Calculated properties

Task: estimate the r2SCAN+rVV10 result for Hf2Pt2S3Se5 (space group Pm, No. 6).
Answer: volume of the conventional unit cell (12 atoms) 268.4 Å³

Task: estimate the PET-OMat-S (machine-learned potential) result for Ni4GeSi (space group Pmc21, No. 26).
Answer: unit cell volume 137.2 Å³, number of formula units Z 2 and volume per atom 11.43 Å³

Q: What does r²SCAN give for AuAl (space group P21/c, No. 14)?
A: The cell volume (8 atoms) is 139.8 Å³ and the volume per atom is 17.48 Å³.

Q: What does OFR2 give for Pd7Au (space group Fm-3m, No. 225)?
A: The volume of the unit cell (Z = 4) is 478.2 Å³ and the volume per atom is 14.94 Å³.

Task: estimate the r²SCAN result for LiVRuSi (space group F-43m, No. 216).
Answer: cell volume 197.3 Å³ and number of formula units Z 4

Task: estimate the PET-OMat-S (machine-learned potential) result for TaMoCoPt (space group Pmmm).
Answer: volume of the unit cell 59.14 Å³, number of formula units Z 1 and volume per atom 14.79 Å³

Q: What does HSE give for ordered Ga0.25Al0.75N (space group Imm2, No. 44)?
A: The volume of the unit cell (16 atoms) is 160.7 Å³ and the volume per atom is 10.04 Å³.

Q: What does WC give for BaAl2AgSi (space group I4mm)?
A: The volume of the conventional unit cell is 217.5 Å³ and the number of atoms in the cell is 10.

Q: What does r²SCAN give for Ti7SnH2 (space group Fm-3m)?
A: The cell volume is 568.8 Å³ and the number of formula units Z is 4.

Task: estimate the HSE result for half-Heusler LiZnAs.
Answer: conventional cell volume (12 atoms) 208.8 Å³

Task: estimate the r²SCAN result for Li2Y2MgHfZr3N8 (space group Cm, No. 8).
Answer: volume of the conventional unit cell (102 atoms) 1210 Å³

Q: What does SevenNet-0 (machine-learned potential) give for BaSrSc4O8 (space group F-43m, No. 216)?
A: The volume of the conventional unit cell is 843.2 Å³ and the number of atoms in the cell is 56.

Q: What does r²SCAN give for Sr7Al6HfO18 (space group R-3, No. 148)?
A: The volume of the unit cell (hexagonal axes, 96 atoms) is 1345 Å³.

Task: estimate the PET-OMAD-S (machine-learned potential) result for VMo2P3 (space group R32, No. 155).
Answer: unit-cell volume (hexagonal axes) 246.6 Å³ and number of formula units Z 3

Q: What does SCAN give for NbW (space group Pm-3m, No. 221)?
A: The cell volume is 33.10 Å³ and the number of atoms in the cell is 2.

Task: estimate the MACE-MPA-0 (machine-learned potential) result for Fe4Si3Ge (space group Im-3m, No. 229).
Answer: volume of the unit cell 168.8 Å³ and number of formula units Z 2

Q: What does r2SCAN+rVV10 give for PtP2S6 (space group R3, No. 146)?
A: The volume of the unit cell (hexagonal axes, 27 atoms) is 558.6 Å³.

Task: estimate the MACE-MPA-0 (machine-learned potential) result for MnSb2 (space group I4/mcm, No. 140).
Answer: unit-cell volume 248.1 Å³ and number of formula units Z 4

Q: What does r²SCAN give for HgIrF6 (space group R-3, No. 148)?
A: The unit cell volume (hexagonal axes, 24 atoms) is 343.0 Å³ and the volume per atom is 14.29 Å³.

Q: What does r2SCAN+SOC give for YHf2Ir2 (space group Fmmm, No. 69)?
A: The unit cell volume is 432.1 Å³ and the number of formula units Z is 4.

Task: estimate the r2SCAN+U result for Li4NiOsO6 (space group C2, No. 5).
Answer: cell volume 212.2 Å³ and number of formula units Z 2

Task: estimate the r²SCAN result for cuprite (Cu2O).
Answer: volume of the conventional unit cell (6 atoms) 76.54 Å³

Task: estimate the GGA-PBEsol result for Co4CuAg5Al4 (space group P-1, No. 2).
Answer: unit-cell volume 190.7 Å³, number of formula units Z 1 and volume per atom 13.62 Å³

Q: What does r²SCAN give for La3Mo2WN6 (space group C2/m, No. 12)?
A: The cell volume is 346.1 Å³, the number of formula units Z is 2 and the volume per atom is 14.42 Å³.